r2SCAN run on RhMn3S6 (R-3, #148) finished: manganese 3d density of states at the Fermi energy per eV per manganese atom = 0.44, rhodium 4d density of states at the Fermi energy per eV per rhodium atom = 0.53, sulfur 3p density of states at the Fermi energy per eV per sulfur atom = 0.33